Calculated properties

- AlIn5N3P3 (space group P3m1): DFT-LDA volume 18.9 Å³/atom
- VMgO2 (space group P4/mmm), (110) face: r²SCAN+U surface energy 1.23 J/m2
- W2LaRbO8 (space group C2/m), holes: r²SCAN + SOC (remark: The holes are so heavy that they may hop rather than move in bands, which the calculation assumes) Seebeck coefficient at 300 K (doping 1e+18 per cm³) 706 μV/K, Seebeck coefficient at 300 K (doping 1e+19 per cm³) 507 μV/K, Seebeck coefficient at 300 K (doping 1e+20 per cm³) 309 μV/K, Seebeck coefficient at 300 K (doping 1e+21 per cm³) 110 μV/K
- TiGdO3 (space group P63/mmc): GGA-PBEsol volume 12.9 Å³/atom
- phenacite-type Ge3N4, temp. 600 K: r²SCAN frequency below which heat is carried (50%) 134 cm-1, frequency below which heat is carried (90%) 289 cm-1
- 2H-VS2 (space group P63/mmc): r²SCAN+rVV10 density 3.62 g/cm³, energy above competing phases 14 meV/atom, cohesive energy 4.75 eV/atom
- Sn2Pd2Sr (space group I4/mmm): r²SCAN resistivity times mean free path along worst axis 13.4 ×10⁻¹⁶ Ω m²
- USb (space group R-3m): r²SCAN+rVV10 bulk modulus 63 GPa; vs experiment: USb (Fm-3m): bulk modulus 73 GPa
- TiTa2NbFe8Sn4 (space group P4/mmm), double counting: fixed, bands: r2scan, kelvin: 600: r²SCAN+DMFT at 600 K with a fixed double counting, paramagnetic paramagnet's gap by DMFT 0.0 eV, paramagnet's largest lasting local moment along one axis by DMFT 0.71 μB, largest instantaneous local moment along one axis by DMFT 1.79 μB
- GaIn2P3 (space group P3m1), biaxial ε∥ = -1.5%, (0001) plane: PBEsol+D3(BJ) volume 22.6 Å³/atom
- WMo2TaO8 (space group P2/m), +1.12% shear strain between [100] and [001]: OFR2 density of states within about 0.4 eV of the Fermi level 0.432 states/eV per atom
- TaSrF7 (space group P21/m): r²SCAN hole Frohlich coupling 12.0, mean longitudinal polar phonon 43 meV
- VFeO4 (space group Cmcm): r²SCAN+U bulk over shear modulus 1.78, longitudinal sound speed 6.67 km/s, transverse sound speed 3.78 km/s, mean sound speed 4.20 km/s, Debye temperature 547 K, minimum lattice thermal conductivity 1.5 W/(m K)
- Rh2Ti3Zr (space group P4mm): r²SCAN interband ε2 (0.5 eV) 63, interband ε2 (0.75 eV) 63, interband ε2 (1 eV) 42, interband ε2 (1.25 eV) 36, interband ε2 (1.5 eV) 32, interband ε2 (2 eV) 33
- RhBr2Cl (space group Fddd): r²SCAN+rVV10 energy above hull 0.0 meV/atom, cohesive energy 3.21 eV/atom, density 5.04 g/cm³
- La2Rh2Au (space group P4/mbm), neutral La interstitial, 30-atom cell: HSE density of states within about 0.4 eV of the Fermi level 0.484 states/eV per atom